{"compound": "tetragonal niobium molybdenum oxide NbMo₂O₆", "space_group": "P4₂/mnm, No. 136", "method": "r2SCAN", "unit-cell volume [Å³]": 205.2, "number of atoms in the cell": 18, "volume per atom [Å³]": 11.40}